* AgTe3 (R-3m): r2SCAN conventional cell volume (hexagonal axes) 338.8 Å³, number of atoms in the cell 12
* spinel magnesium thioaluminate: SevenNet-0+D3(BJ) (machine-learned potential) cell volume V 1032 Å³, number of formula units Z 8
* KNa2H3Cl6 (C2/m): HSE06 volume of the conventional unit cell (Z = 2) 622.4 Å³, volume per atom 25.93 Å³
* ReW₂CrSrNa₃O₁₂ (P1): r2SCAN+U cell volume V (Z = 1) 229.4 Å³
* ordered PbS₀.₂Se₀.₄Te₀.₄ (I4mm): PET-OMAD-S (machine-learned potential) unit cell volume 602.5 Å³, number of atoms in the cell 20, volume per atom 30.13 Å³
* Sc₄CPb₂ (I4/mmm): r2SCAN+SOC unit-cell volume 300.6 Å³, number of atoms in the cell 14, volume per atom 21.47 Å³
* CrB-type yttrium monosilicide: PET-OMAD-S (machine-learned potential) unit cell volume 168.4 Å³, number of atoms in the cell 8
* BaPdPbSi2 (I4mm): HSE06 volume of the unit cell (Z = 2) 231.0 Å³, volume per atom 23.10 Å³
* HfSi₅N₈ (I4̄): PET-OMat-S (machine-learned potential) unit-cell volume (Z = 2) 299.1 Å³, volume per atom 10.68 Å³
* Bi₂AgNa₅ (P6̄m2): r2SCAN volume of the conventional unit cell (8 atoms) 228.6 Å³
* RuHfSi (F4̄3m): PBEsol conventional cell volume (12 atoms) 213.0 Å³
* tetragonal double perovskite barium holmium tantalate: r2SCAN volume of the unit cell (Z = 2) 300.2 Å³, volume per atom 15.01 Å³